Within r²SCAN+U, Ra2CuV2F12 (P1) is found to have a conduction-band effective mass along a of 41 m0.
Within r2SCAN meta-GGA, Li4Sr3As2P2 (Immm) is found to have an electron effective mass me* along the b direction of 0.25 m0, a conduction-band effective mass along a of 0.83 m0 and an electron effective mass along [001] of 7.8 m0.
C14H15ClN2O2S (P-1) was studied in r²SCAN+rVV10, where its effective electron mass at 11° to the [1−10] direction equals 4.0 m0 and its effective electron mass at 4° to the [110] direction equals 4.9 m0.
C11H15Cl6NO3 (P21) was studied in r²SCAN+rVV10, where its electron effective mass me* along the b direction equals 0.94 m0.
Within r²SCAN+U, V2Ba2RbF11 (I4/mmm, #139) is found to have an effective mass of electrons in the (001) plane of 17 m0.
Within r²SCAN+rVV10, KIn4Br5 (I4/m) is found to have an effective mass of electrons in the (001) plane of 0.43 m0 and an electron effective mass along [001] of 0.33 m0.
GaCd2RbO4 (I-42m, #121) was studied in r2SCAN meta-GGA, where its effective mass of electrons in the (001) plane equals 0.22 m0 and its electron effective mass along [001] equals 0.23 m0.
Within r²SCAN+rVV10, Pu2NaRbBr8 (P2/m, #10) is found to have an electron effective mass me* along the b direction of 48 m0.
Within r²SCAN+rVV10, Ag2TeSeS2 (Cmc21, #36) is found to have an electron effective mass along [001] of 0.76 m0, a conduction-band effective mass along a of 1.4 m0 and an electron effective mass me* along the b direction of 1.4 m0.
Ta2CrO5N (Cm, #8) was studied in r²SCAN+U, where its electron effective mass me* along the b direction equals 0.75 m0, its electron effective mass in a direction tilted 3 degrees from the c axis equals 1.0 m0 and its electron mass in a direction 3° away from the perpendicular to the b–c plane equals 5.1 m0.
MnTlLiBr4 (I-4, #82) was studied in r²SCAN+U+rVV10, where its effective mass of electrons in the (001) plane equals 13 m0 and its electron effective mass along [001] equals 10 m0.
Within r2SCAN meta-GGA, EuBr2·H2O (Pnma, #62) is found to have an electron effective mass me* along the b direction of 0.33 m0, an electron effective mass along [001] of 0.43 m0 and a conduction-band effective mass along a of 0.47 m0.
C16H34Cu2N8O2PtS4 (P-1, #2) was studied in r²SCAN+rVV10, where its effective electron mass at 10° to the [1−10] direction equals 11 m0.
Within r2SCAN meta-GGA, Pd3CdK4O8 (C2/m, #12) is found to have an effective electron mass at 5° to the [10−1] direction of 1.2 m0, an electron effective mass me* along the b direction of 2.0 m0 and an effective mass of electrons at an angle of 25° to the normal of the ab plane of 2.8 m0.
Within r²SCAN+rVV10, GaRb3P2 (Ibam, #72) is found to have a conduction-band effective mass along a of 0.17 m0, an electron effective mass me* along the b direction of 0.22 m0 and an electron effective mass along [001] of 0.25 m0.
UGeTe4 (Cmc21, #36) was studied in r²SCAN+rVV10, where its conduction-band effective mass along a equals 4.3 m0 and its electron effective mass along [001] equals 5.0 m0.
C10H8I3N2Sb (P-1, #2) was studied in r²SCAN+rVV10, where its effective electron mass at 9° to the [1−10] direction equals 1.9 m0, its effective electron mass at 29° to the [110] direction equals 2.2 m0 and its effective mass of electrons at an angle of 14° to the normal of the ab plane equals 3.1 m0.
Within r²SCAN+rVV10, Cu2CaRb2Cl6 (C2/m, #12) is found to have an electron effective mass me* along the b direction of 0.44 m0, a conduction-band effective mass along a of 0.52 m0 and a conduction-band effective mass normal to the (001) plane of 0.64 m0.
Within r²SCAN+U, CsVO5P (P212121, #19) is found to have an electron effective mass along [001] of 12 m0, a conduction-band effective mass along a of 26 m0 and an electron effective mass me* along the b direction of 48 m0.
Within r²SCAN+rVV10, IrCuRb2Cl6 (P-3m1, #164) is found to have an effective mass of electrons in the (001) plane of 0.98 m0 and an electron effective mass along [001] of 3.6 m0.
Within r2SCAN meta-GGA, Li5CuO2S (P4/mmm) is found to have an effective mass of electrons in the (001) plane of 0.73 m0 and an electron effective mass along [001] of 2.1 m0.
lithium trifluoroberyllate (C2/c, #15) was studied in r2SCAN meta-GGA, where its effective mass of electrons at an angle of 5° to the normal of the ab plane equals 0.69 m0, its electron effective mass me* along the b direction equals 0.72 m0 and its electron effective mass in a direction tilted 5 degrees from the a axis equals 0.77 m0.
Within r2SCAN meta-GGA, Cd4SrO5 (I4/m, #87) is found to have an effective mass of electrons in the (001) plane of 0.20 m0 and an electron effective mass along [001] of 0.25 m0.
RaN (C2/m) was studied in r²SCAN+rVV10, where its electron effective mass me* along the b direction equals 0.46 m0, its electron effective mass in a direction tilted 18 degrees from the c axis equals 0.75 m0 and its electron mass in a direction 18° away from the perpendicular to the b–c plane equals 2.2 m0.